TiIrGa2 (Cmcm) by DFT (r2SCAN) → density of states at the Fermi energy 0.41 per eV per atom
orthorhombic LiNiS₅U₂ (Cmc2₁) by DFT (r2SCAN) → density of states at the Fermi energy 0.40 per eV per atom